Formula & Symmetry & Functional & Result \\
\hline
WGeSi & Fmm2 & r2SCAN meta-GGA & conventional cell volume (36 atoms) 512.2 Å³ \\
Ni₃MgSi₂ & P6/mmm & r2SCAN meta-GGA & volume of the unit cell 76.68 Å³; number of formula units Z 1; volume per atom 12.78 Å³ \\
ZrSi₂O₆ & C222 & DFT (PBEsol) & conventional cell volume (18 atoms) 309.3 Å³ \\
Sr(SH)2·2H2O & C2/m & r2SCAN+rVV10 & cell volume V (22 atoms) 281.6 Å³ \\
NiTi₆Sb₆ & P6̄2m & r2SCAN meta-GGA & cell volume (13 atoms) 268.6 Å³ \\
AlAg₇ & Pmmm & LAK & unit cell volume (Z = 1) 150.1 Å³ \\
CuPd₄MgLi₄ & Cmmm & DFT (PBEsol) & volume of the unit cell (20 atoms) 275.6 Å³; volume per atom 13.78 Å³ \\
Sn₂ZnAgCa & I4̄m2 & r2SCAN meta-GGA & unit cell volume 240.3 Å³; number of atoms in the cell 10 \\
TiZrHfTe₆ & R3 & HSE06+D3(BJ) & unit cell volume (hexagonal axes) 724.6 Å³; number of atoms in the cell 27; volume per atom 26.84 Å³ \\
GeSi3 & R3m & r2SCAN meta-GGA & unit-cell volume (hexagonal axes) 248.7 Å³; number of atoms in the cell 12; volume per atom 20.73 Å³ \\
Li₃SbNi₂O₆ & C2/m & SevenNet-0 (machine-learned potential) & unit cell volume (Z = 2) 232.9 Å³; volume per atom 9.704 Å³ \\
LiSbS2 & Pnma & SevenNet-0+D3(BJ) (machine-learned potential) & unit cell volume (Z = 4) 338.9 Å³; volume per atom 21.18 Å³ \\